Calculated properties

| Formula | Symmetry | System | Functional | Remark | Total energy with respect to the P4mm configuration with 17% unlike-atom pairs [meV atom⁻¹] |
|---|---|---|---|---|---|
| Ti2Nb2WRu3 | P4mm | P4mm ordered phase, 33% dissimilar pairs | r2SCAN+rVV10 | doubtful: it includes the strain energy of another functional's geometry | -12.43 |